Simulation summary

Tl2Mg12Zn12Te13Se13 (space group P1) by HSEsol → unit cell volume 1438 Å³, number of formula units Z 1
L12 LaPd3 (space group Pm-3m) by B3LYP → cell volume V (Z = 1) 79.00 Å³
B<sub>3</sub>AlNP<sub>3</sub> (space group Amm2, No. 38) by PBEsol → unit cell volume 186.9 Å³, number of atoms in the cell 16
strontium monoxide (space group P4<sub>2</sub>/mnm, No. 136) by WC → unit-cell volume 177.8 Å³, number of atoms in the cell 8, volume per atom 22.22 Å³
niobium osmium silicide (Nb<sub>2</sub>Os<sub>4</sub>Si<sub>3</sub>) (space group Ima2, No. 46) by PBE → volume of the unit cell (Z = 4) 527.4 Å³
cesium platinum telluride (Cs<sub>6</sub>PtTe<sub>2</sub>) (space group P-62m, No. 189) by r²SCAN+rVV10 → conventional cell volume (Z = 1) 415.1 Å³
PbSnSeTe (space group R3m, No. 160) by PET-OMat-S (machine-learned potential) → cell volume V (hexagonal axes, 12 atoms) 379.1 Å³, volume per atom 31.59 Å³
Sc4W3S (space group Cmmm) by HSE06 → unit cell volume (Z = 2) 305.3 Å³
BePbZn2S4 (space group I-42m) by PET-OMat-S (machine-learned potential) → unit-cell volume (16 atoms) 340.7 Å³
GaAlTe2 (space group P3m1) by r²SCAN+D3(BJ) → conventional cell volume 492.7 Å³, number of formula units Z 4
Mg2InNbO6 (space group R3) by HSE06 → volume of the unit cell (hexagonal axes) 334.7 Å³, number of atoms in the cell 30, volume per atom 11.16 Å³
indium tin bismuth telluride (In<sub>4</sub>SnBi<sub>2</sub>Te) (space group P-42m, No. 111) by r²SCAN+rVV10 → unit cell volume 295.2 Å³, number of formula units Z 1